Calculated properties

compound & space group & method & remark & result \\
\hline
NVW & C2/m, monoclinic & r2SCAN+SOC & - & cell volume 135.2 Å³; number of atoms in the cell 12; volume per atom 11.26 Å³ \\
lead metastannate (PbSnO₃) & R3m, rhombohedral & PET-OMat-S (machine-learned potential) & - & cell volume (hexagonal axes, 15 atoms) 216.4 Å³; volume per atom 14.43 Å³ \\
palmierite-type strontium orthophosphate & - & r2SCAN & - & cell volume (hexagonal axes) 498.8 Å³; number of atoms in the cell 39 \\
CuNi4O5 & C2 & r2SCAN & - & cell volume 366.4 Å³; number of formula units Z 4 \\
LiRb₂Sb₂Y & Ibam, orthorhombic & r2SCAN+rVV10 & - & cell volume 879.4 Å³; number of formula units Z 4 \\
AlFe₆Ni₂ & R3̄, rhombohedral & r2SCAN & - & cell volume (hexagonal axes) 314.3 Å³; number of atoms in the cell 27; volume per atom 11.64 Å³ \\
Fe₂MnS₄ & C2/m, monoclinic & r2SCAN & doubtful: it relaxed to a cell whose proportions differ from the given one's by over 8% & cell volume (14 atoms) 218.0 Å³ \\
Ga₃Hf₄Si₅ & Cm, monoclinic & PBEsol & - & cell volume 394.4 Å³; number of atoms in the cell 24 \\
LiMg & P4/mmm, tetragonal & PET-OMAD-S (machine-learned potential) & doubtful & cell volume (2 atoms) 39.60 Å³ \\
Cd₂Cl₂Cs₃F₅ & I4/mmm, tetragonal & PBEsol & - & cell volume 533.5 Å³; number of atoms in the cell 24 \\
iron (Fe) & Fm3̄m, cubic & PET-OMat-S (machine-learned potential) & - & cell volume 41.31 Å³; number of atoms in the cell 4; volume per atom 10.33 Å³ \\
Bi₂BrO₄Pr & P4/mmm, tetragonal & MACE-MPA-0 (machine-learned potential) & - & cell volume (8 atoms) 149.8 Å³ \\